Computed values

Ni<sub>2</sub>O<sub>5</sub>P in #141 by r2SCAN+U => on-site magnetic moment m_Ni 1.47 μ_B
Fe<sub>3</sub>Pd<sub>3</sub>Rh<sub>2</sub> in #47 by r2SCAN => on-site magnetic moment m_Rh 0.99 μ_B
K3Ce2PaSe6 in C2/m by r2SCAN+rVV10 => on-site magnetic moment m_Ce 1.13 μ_B, on-site magnetic moment m_Pa 1.29 μ_B
Sr3Ru2O7 in I4/mmm by r2SCAN => on-site magnetic moment m_Ru 1.14 μ_B
AmPt in #63 by r2SCAN => on-site magnetic moment m_Am 6.31 μ_B, on-site magnetic moment m_Pt -0.10 μ_B
WSi2O6 in C2/c by r2SCAN+U => on-site magnetic moment m_W 0.91 μ_B